Simulation summary

r2SCAN+U run on MgFeSb₄O₁₂ (Cmmm, #65) finished: total magnetic moment per atom = 0.00 μB per atom